{"compound": "C₂CrN₂Nb₃", "space_group": "P-6m2, #187", "method": "MACE-MPA-0 (machine-learned potential)", "remark": "not the ground state", "unit cell volume (8 atoms) [Å³]": 85.81}
{"compound": "Ir₆TiV", "space_group": "P-6m2, #187", "method": "OFR2", "unit cell volume (8 atoms) [Å³]": 111.6}
{"compound": "Au₂CaMg₅", "space_group": "Immm, #71", "method": "DFT-r2SCAN", "unit cell volume (16 atoms) [Å³]": 362.4}
{"compound": "ZnCl2", "space_group": "R-3m", "method": "r2SCAN+rVV10", "unit cell volume (hexagonal axes, Z = 3) [Å³]": 188.5, "volume per atom [Å³]": 20.95}
{"compound": "GeO₄Sn", "space_group": "Cmmm, #65", "method": "SevenNet-0 (machine-learned potential)", "unit cell volume [Å³]": 133.8, "number of formula units Z": 2, "volume per atom [Å³]": 11.15}
{"compound": "Al4NP2As", "space_group": "Cm", "method": "DFT-PBEsol", "unit cell volume (16 atoms) [Å³]": 286.4}
{"compound": "Al₆AsP₅", "space_group": "R3, #146", "method": "DFT-PBE", "unit cell volume (hexagonal axes, 36 atoms) [Å³]": 765.9, "volume per atom [Å³]": 21.28}
{"compound": "Au3Zn8", "space_group": "C2/m", "method": "DFT-PBEsol", "unit cell volume (22 atoms) [Å³]": 321.1}
{"compound": "3R-cuprous chromite", "method": "vdW-DF3-opt2", "unit cell volume (hexagonal axes) [Å³]": 128.8, "number of formula units Z": 3, "volume per atom [Å³]": 10.73}
{"compound": "gamma-indium monoselenide", "space_group": "R3m, #160", "method": "PBE+D4", "unit cell volume (hexagonal axes) [Å³]": 353.7, "number of atoms in the cell": 12, "volume per atom [Å³]": 29.48}
{"compound": "LiNbSe₃", "space_group": "C2/c, #15", "method": "DFT-PBE", "unit cell volume (20 atoms) [Å³]": 453.8}
{"compound": "Ba4BiTe2Br", "space_group": "I4/mmm", "method": "PET-OMat-S (machine-learned potential)", "unit cell volume [Å³]": 710.5, "number of atoms in the cell": 16}